DFT results

GGA-PBE predicts that tetragonal Ba1 F4 Sr1 [P4/mmm, tetragonal] has a cell volume (6 atoms) of 111.8 Å³ and a volume per atom of 18.63 Å³.

GGA-PBE gives tetragonal Nb1 O6 Sr2 Ti1 [P4/mmm, tetragonal] a cell volume (10 atoms) of 128.6 Å³.

r²SCAN predicts that monoclinic As1 Ga6 P3 Sb2 [C2, monoclinic] has a cell volume of 559.5 Å³ and a number of formula units Z of 2.

BLYP gives orthorhombic Al4 As1 P2 Sb1 [Pmm2, orthorhombic] a cell volume of 196.2 Å³, a number of formula units Z of 1 and a volume per atom of 24.53 Å³.

r²SCAN predicts that cubic Li1 Ni3 O4 [Pm-3m, cubic] has a cell volume of 67.68 Å³ and a number of atoms in the cell of 8.

PET-OMAD-S+D3(BJ) (machine-learned potential) predicts that trigonal Cd1 Te2 Zn1 [P3m1, trigonal] has a cell volume of 119.5 Å³ and a number of formula units Z of 1.

GGA-PBEsol gives monoclinic Cd3 Se2 Sn2 Te3 [C2/m, monoclinic] a cell volume of 533.5 Å³ and a number of atoms in the cell of 20.

GGA-PBE predicts that CeSF [P4/nmm] has a cell volume (6 atoms) of 110.6 Å³.

r²SCAN predicts that Co5Pt7 [Cm] has a cell volume of 330.0 Å³ and a number of formula units Z of 2.

GGA-PBEsol predicts that Ca2Cu3PdGe2P2 [C2] has a cell volume (20 atoms) of 325.7 Å³ and a volume per atom of 16.29 Å³.

BLYP predicts that orthorhombic O1 Pd1 Rb2 Se1 [Imm2, orthorhombic] has a cell volume (Z = 2) of 267.0 Å³ and a volume per atom of 26.70 Å³.

r²SCAN predicts that Nb2Co3Ga [P63/mmc] has a cell volume of 164.6 Å³ and a number of atoms in the cell of 12.

rev-vdW-DF2 predicts that HfZrSe2Te2 [P2/m] has a cell volume of 165.9 Å³, a number of formula units Z of 1 and a volume per atom of 27.66 Å³.

r2SCAN+rVV10 predicts that tetragonal C1 O2 Si2 [I-4m2, tetragonal] has a cell volume (Z = 2) of 104.7 Å³.

r²SCAN gives cubic La4 Ru3 [I-43d, cubic] a cell volume (Z = 4) of 696.4 Å³ and a volume per atom of 24.87 Å³.

LDA predicts that tetragonal Hf3 Se2 [I4/mmm, tetragonal] has a cell volume of 198.0 Å³ and a number of atoms in the cell of 10.

r2SCAN+rVV10 predicts that orthorhombic Ba1 Hf3 Sb4 [Fmmm, orthorhombic] has a cell volume (64 atoms) of 1731 Å³.

GGA-PBEsol predicts that orthorhombic Al1 Si3 Y2 [Imm2, orthorhombic] has a cell volume of 231.8 Å³ and a number of formula units Z of 2.

PET-MAD-S 1.6 (machine-learned potential) gives trigonal S1 Sc2 [P-3m1, trigonal] a cell volume (Z = 1) of 62.40 Å³.

r2SCAN+D3(BJ)-ATM gives trigonal S4 Sn1 V1 [P-3m1, trigonal] a cell volume (6 atoms) of 123.4 Å³.

HSE predicts that Ni3V2O8 [Cmce] has a cell volume of 555.4 Å³ and a number of atoms in the cell of 52.

GGA-PBEsol gives chalcopyrite ZnSnAs2 [I-42d, tetragonal] a cell volume of 401.3 Å³ and a number of atoms in the cell of 16.

PBE+D3(BJ) gives trigonal Nb2 S3 Te1 [P3m1, trigonal] a cell volume (6 atoms) of 120.9 Å³.

r2SCAN+rVV10 predicts that orthorhombic Ge1 Ta1 [Pnma, orthorhombic] has a cell volume of 131.5 Å³ and a number of atoms in the cell of 8.